Within r²SCAN, EuNi3 (R-3m) is found to have a lowest optical-branch frequency at the BZ center (negative for an imaginary mode) of 61.59 1/cm.
mercury monoxide (HgO) (P3221) ((11-20) in-plane biaxial strain of +4.5%, no out-of-plane cell relaxation) was studied in BLYP+D3(BJ), where its lowest optical-branch frequency at the BZ center (negative for an imaginary mode) equals 29.45 1/cm.
Within r²SCAN, AgRb5C2O6F2 (Pm) is found to have a lowest optical-branch frequency at the BZ center (negative for an imaginary mode) of -80.84 1/cm, a one-third of the trace of the high-frequency dielectric tensor of 2.427 and an orientationally averaged refractive index in the long-wavelength limit of 1.558.
LaBa2AsO6 (Fm-3m) was studied in SOGGA, where its lowest optical-branch frequency at the BZ center (negative for an imaginary mode) equals 23.93 1/cm.
Within HSE06+D3(BJ), PtTe (R-3m) is found to have a lowest optical-branch frequency at the BZ center (negative for an imaginary mode) of 98.84 1/cm.
Within r²SCAN, Hf2Ge (I4/mcm) (uniaxially strained by +1% along [110]) is found to have a lowest optical-branch frequency at the BZ center (negative for an imaginary mode) of 90.81 1/cm.
Within PET-OMat-S (machine-learned potential), Ba2TlTaO6 (Fm-3m) (+0.8% uniaxial strain along [001]) is found to have a lowest optical-branch frequency at the BZ center (negative for an imaginary mode) of -96.20 1/cm.
CuC2NH2Br (P-1) (+2.4% biaxial strain in the (010) plane) was studied in HSE06+D3(BJ), where its lowest optical-branch frequency at the BZ center (negative for an imaginary mode) equals 47.47 1/cm.